Calculated properties

| crystal | space group | functional | result |
|---|---|---|---|
| ordered Ga$_{0.5}$Al$_{0.5}$S | C2/c, no. 15 | DFT-r2SCAN | unit cell volume (64 atoms) 1553 Å³ |
| Al$_{6}$CuAg | Fm$\bar{3}$m, no. 225 | EAM (force field) | unit cell volume 516.2 Å³; number of formula units Z 4 |
| MgTeO4 | P2/c | HSE06+D3 | unit cell volume 128.2 Å³; number of atoms in the cell 12; volume per atom 10.68 Å³ |
| LaY4N5 | R-3m | DFT-PBE | unit cell volume (hexagonal axes) 464.9 Å³; number of formula units Z 3 |
| Zn4SnGeSi2N8 | P1 | PET-OMat-S (machine-learned potential) | unit cell volume 186.4 Å³; number of formula units Z 1 |
| Ru$_{2}$ScLiO$_{6}$ | I$\bar{4}$2m, no. 121 | WC | unit cell volume 215.2 Å³; number of atoms in the cell 20 |
| elemental silver (Ag) | - | MEAM (force field) | unit cell volume (4 atoms) 67.56 Å³ |
| SnInCu | F$\bar{4}$3m, no. 216 | DFT-r2SCAN | unit cell volume 256.3 Å³; number of formula units Z 4; volume per atom 21.36 Å³ |
| SnAuSb$_{2}$ | Cmmm, no. 65 | DFT-r2SCAN | unit cell volume 206.3 Å³; number of formula units Z 2; volume per atom 25.79 Å³ |
| ZnAg$_{2}$BaSb | Imm2, no. 44 | DFT-r2SCAN | unit cell volume 250.8 Å³; number of atoms in the cell 10 |
| LiK$_{5}$F$_{6}$ | P$\bar{3}$m1, no. 164 | SevenNet-0 (machine-learned potential) | unit cell volume 213.0 Å³; number of formula units Z 1 |
| Cs$_{6}$OBr$_{4}$ | R$\bar{3}$c, no. 167 | r²SCAN+rVV10 | unit cell volume (hexagonal axes) 2739 Å³; number of atoms in the cell 66; volume per atom 41.50 Å³ |
| ZnCuO$_{2}$ | P$\bar{4}$m2, no. 115 | DFT-PBE | unit cell volume (8 atoms) 96.22 Å³ |
| germania (GeO$_{2}$) | I$\bar{4}$m2, no. 119 | MACE-MPA-0 (machine-learned potential) | unit cell volume (Z = 8) 429.9 Å³ |
| BiLuO$_{2}$I$_{2}$ | P4mm, no. 99 | r²SCAN+rVV10 | unit cell volume 142.2 Å³; number of formula units Z 1; volume per atom 23.70 Å³ |
| HgCd$_{2}$Se$_{3}$ | I$\bar{4}$m2, no. 119 | DFT-PBEsol | unit cell volume 342.0 Å³; number of formula units Z 2; volume per atom 28.50 Å³ |